Calculated properties

crystal, symmetry, system, functional, remark, result
GaZr2 (10-10) surface, P6_3/mmc, d_slab = 4.2 Å, r2SCAN-L, -, workfunction 3.62 eV
AlInCu2Se4, I-42m, -, r2SCAN, without LO-TO splitting, highest optical phonon frequency at Γ 368 cm-1
PZT 60/40, Cm, N-for-O substitution, "the study of a defect (r2SCAN, along one configuration coordinate)", -, Huang–Rhys parameter S of the defect center 20.0; room-temperature linewidth of the acceptor emission band 0.624 eV
calcium metaniobate, Pbcn, conduction-band electrons, HSE06 with spin–orbit coupling, "The electrons are so heavy that they may hop rather than move in bands, which the calculation assumes", highest power factor normalised by the relaxation time at 300 K 14 ×10¹⁰ W/(m K² s); highest power factor normalised by the relaxation time at 600 K 18 ×10¹⁰ W/(m K² s); highest power factor normalised by the relaxation time at 900 K 19 ×10¹⁰ W/(m K² s)
γ-gallium selenide, -, under uniaxial strain of +0.8% in the [11-20] direction, HSE06+D3, -, lowest optical phonon frequency at Γ (imaginary shown as negative) 58.39 cm-1
InBiRbF6, F-43m, -, r2SCAN, -, density ρ 4.69 g cm⁻³; decomposition energy ΔEd (compound minus competing phases) 225 meV/atom; cohesive energy of the solid 3.68 eV per atom; Fermi-level density of states 0.29 per eV per atom
CdBiSe2Cl, C2/m, -, r2SCAN+rVV10, -, hull distance 15 meV/atom; cohesive energy of the solid 2.90 eV per atom; density ρ 6.51 g cm⁻³; formation energy E_f calculated with spin–orbit coupling (SOC) -0.731 eV per atom
Al2NiIr2MnTi2, P-4m2, -, PET-OMat-S (machine-learned potential), -, formation energy per atom -0.81 eV per atom
YTiTaIr2, I-4m2, -, r2SCAN, -, Vzz(Y) 3.68 ×10²¹ V/m²; Y-site field-gradient asymmetry parameter 0.00; Vzz(Ti) 3.95 ×10²¹ V/m²; Ti-site field-gradient asymmetry parameter 0.00; absolute value of the nuclear quadrupole coupling constant of titanium 23.6 MHz; maximum titanium nuclear quadrupole resonance (NQR) frequency 5.06 MHz
AlMgYCa, P4mm, -, r2SCAN, -, Ca 3d partial density of states at the Fermi level per eV per Ca atom 0.51; Y 4d partial density of states at the Fermi level per eV per Y atom 1.16; Al 3p partial density of states at the Fermi level per eV per Al atom 0.44
2H delafossite silver indium oxide, -, -, r2SCAN with spin–orbit coupling, "The undoped crystal's own electrons and holes change the coefficient by 10 μV/K or more up to 10¹⁸ per cm³ at 600 K and up to 10¹⁹ at 900 K, and the second set's often at heavier doping and lower temperature too. Those values, of which some even have their sign reversed, hang on the gap, and on giving electrons and holes the same relaxation time. r2SCAN usually makes a gap too narrow. HSE06 gives these bands a gap of 1.64 eV", intrinsic σ/τ at 600 K 0.013 ×10¹⁸ per Ω m s; intrinsic σ/τ at 900 K 0.22 ×10¹⁸ per Ω m s
PbCs2GeO4, Pmmn, -, r2SCAN, -, me* along b 0.90 mₑ; conduction-band effective mass along a 1.6 mₑ; me*[001] 2.0 mₑ
ScCaRaPO6, F-43m, -, PBEsol, -, bulk modulus 178 GPa
ReNa3Rb2O6, C2/m, "N-for-O substitution, 8j site at (0.22, 0.37, 0.7)", r2SCAN with HSE06 band edges, -, unpaired electron count at charge +3 0.00; unpaired electron count at charge +2 1; unpaired electron count at charge +1 0.00; unpaired electron count at charge 0 1; unpaired electron count at charge -1 0.00
Cu2LiO3, Pmmn, -, r2SCAN, -, unscreened Drude plasma energy 3.63 eV; lowest of the three principal unscreened plasma energies 1.06 eV; position of the lowest plasmon resonance 5.31 eV; solar absorptance of an opaque sample 59 %; VLT (10 nm film) 42 %; hyperbolic window width 0.49 eV
AgErTe2, P-42_1m, -, r2SCAN+rVV10 shifted to the HSE06 gap, -, refractive index for 589 nm light polarised normal to the c axis 3.75; refractive index along the c axis at 589 nm 3.70